| Formula | Functional | Interface energy [J/m²] |
|---|---|---|
| Si(111)–C₄₉-TiSi₂ interface, with Ga segregation | r2SCAN meta-GGA | 1.30 |
| WB2 on ZnTe(110) | r2SCAN meta-GGA | 2.02 |
| O-terminated diamond(111)–LaPb₃ interface | r2SCAN meta-GGA | -2.63 |
| ZnSe(110)–HfN interface | r2SCAN meta-GGA | 0.869 |
| Er on AlSb(110) | r2SCAN meta-GGA | -1.46 |
| AlSb(001)–Sc₃RuC₄ interface | r2SCAN meta-GGA | 0.16 |
| RuSb on ZnO(000-1) | r2SCAN meta-GGA | 1.08 |
| CdSe(10-10)–NiAl interface | r2SCAN meta-GGA | 1.27 |